Calculated properties

According to Boltzmann equation in r2SCAN, Cs2Hg2ZnSiSe6 (C2/c) (temperature: 300) has a r2SCAN average phonon linewidth-to-frequency ratio at 300 K of 8.8 %.